Calculated properties

## AgCdFeF6 [P321]
PBE+U results
remark: another spin order may be lower
total magnetic moment: 5.00 μB per formula unit

## Tl3NbS4 [No. 217]
DFT (r2SCAN) results
total magnetic moment: 0.00 μB per formula unit